Simulation summary

Compound; Space group; Functional; Result
CaPdCuGe2; I-4m2; LDA; "conventional cell volume 173.2 Å³; number of atoms in the cell 10"
MgLa3Mn intermetallic; Pm-3m, No. 221; rSCAN; "unit cell volume 149.9 Å³; number of formula units Z 1"